{"formula": "orthorhombic Ca₃Ga₅", "sg": "Cmcm", "case": "n-type carriers", "xc": "HSE06 + SOC", "300 K Seebeck coefficient when doped to 1e+20 carriers per cubic centimeter [μV K⁻¹]": 6}
{"formula": "orthorhombic Mg₆Ge₂Si", "sg": "Immm", "case": "n-type carriers", "xc": "r2SCAN + SOC", "remark": "The undoped crystal's own electrons and holes change the coefficient by 10 μV/K or more up to 10¹⁹ per cm³ at 600 K and up to 10¹⁹ at 900 K, and the second set's often at heavier doping and lower temperature too. Those values hang on the gap, and on giving electrons and holes the same relaxation time. r2SCAN usually makes a gap too narrow. HSE06 gives these bands a gap of 0.47 eV", "300 K Seebeck coefficient when doped to 1e+18 carriers per cubic centimeter [μV K⁻¹]": -424, "300 K Seebeck coefficient when doped to 1e+19 carriers per cubic centimeter [μV K⁻¹]": -233, "300 K Seebeck coefficient when doped to 1e+20 carriers per cubic centimeter [μV K⁻¹]": -86, "300 K Seebeck coefficient when doped to 1e+21 carriers per cubic centimeter [μV K⁻¹]": -31}